Computed values

compound, space group, theory, result
BaAu2SiS2Se2, P21212, PBEsol, cell volume per atom 24.9 Å3/atom
Bi3SbO7, P-1, "the study of doping limits (r2SCAN, against HSE06's band edges)", p-type pinning level E_pin − E_VBM 0.93 eV